DFT results

According to DFT-r2SCAN, Lu₃NiGa₅ (#189) has a formation enthalpy of -0.71 eV per atom.
At the BEEF-vdW level, YReOs₂B₂ (#65) shows a formation enthalpy of -0.27 eV per atom.
According to DFT-r2SCAN, Sc₂Ni₁₂P₇ (#174) has a formation enthalpy of -0.80 eV per atom.
According to DFT-r2SCAN, Ti₄GaCN₂ (#194) has a formation enthalpy of -1.41 eV per atom.